Calculated properties

Crystal & Symmetry & Theory & Magnetic moment [μ_B/atom] \\
\hline
Ag$_{2}$CuPS$_{4}$ & No. 82 & r2SCANh & 0.0 \\
MgTcBr$_{6}$ & No. 162 & r2SCAN+rVV10 & 0.0 \\